{"formula": "CdZn4S2Te3", "sg": "R3m", "case": "+0.8% biaxial strain in the (10-10) plane", "xc": "r2SCAN", "lowest zone-center optical phonon frequency (negative if imaginary) [cm^-1]": 28.69}